| crystal | symmetry | theory | remark | result |
|---|---|---|---|---|
| rhombohedral Cr2O8PbTl2 | R-3m | r2SCAN meta-GGA | - | mn* parallel to the (001) plane 1.3 m0; electron mass parallel to the c-axis 11 m0 |
| orthorhombic B7Co4Ta3 | Cmcm | r2SCAN meta-GGA | - | DOS at the Fermi level 0.35 per eV per atom |
| rhombohedral Ca2HoO6U | R3 | r2SCAN+U | 4f levels left out | energy above the convex hull 2 meV/atom; density 6.59 g/cm^3; net magnetisation without the 4f contribution 1 μB per formula unit |
| Mg2CrTaN4 | P2/m | r2SCAN meta-GGA | - | net magnetic moment μ 0.00 μB/atom |